Simulation summary

Formula & Space group & Functional & Result \\
\hline
AgCuGa2Te2S2 & #5 & HSE06 hybrid DFT & unit cell volume (Z = 2) 388.7 Å³; volume per atom 24.30 Å³ \\
In2ScAlN4 & Cm & LAK & unit cell volume (16 atoms) 229.1 Å³ \\
Na5CuO4 & P4/nmm & r2SCAN meta-GGA & unit cell volume 241.2 Å³; number of formula units Z 2; volume per atom 12.06 Å³ \\
LuAgGe & #189 & r2SCAN meta-GGA & unit cell volume (Z = 3) 176.4 Å³; volume per atom 19.60 Å³ \\
ZrW2 & #227 & MACE-MPA-0 (machine-learned potential) & unit cell volume (24 atoms) 451.6 Å³ \\
NbVB4 & Immm & DFT (PBEsol) & unit cell volume (12 atoms) 101.4 Å³; volume per atom 8.450 Å³ \\
MnCo2Ga5 & #131 & r2SCAN meta-GGA & unit cell volume (Z = 2) 245.1 Å³ \\
Si2GeSn & #156 & revPBE & unit cell volume 204.2 Å³; number of formula units Z 2 \\
Y2SbTe & #74 & MACE-MPA-0 (machine-learned potential) & unit cell volume (Z = 8) 950.5 Å³ \\
InGa2N3 & #36 & r2SCAN meta-GGA & unit cell volume 303.4 Å³; number of atoms in the cell 24 \\
platinum(II) oxide & #131 & DFT (PBEsol) & unit cell volume (4 atoms) 50.72 Å³ \\
Ag2TaSbO6 & R-3 & r²SCAN+rVV10 & unit cell volume (hexagonal axes, Z = 3) 355.2 Å³; volume per atom 11.84 Å³ \\
Na2In2SiS6 & #9 & revPBE+D3 & unit cell volume 1042 Å³; number of formula units Z 4; volume per atom 23.69 Å³ \\
Sn4Cd3HgS8 & #164 & DFT (PBEsol) & unit cell volume (16 atoms) 380.2 Å³ \\
KCdBr2F & #11 & r²SCAN+rVV10 & unit cell volume 272.2 Å³; number of atoms in the cell 10; volume per atom 27.22 Å³ \\
SnSSe & #186 & r²SCAN+D3(BJ) & unit cell volume 147.3 Å³; number of atoms in the cell 6 \\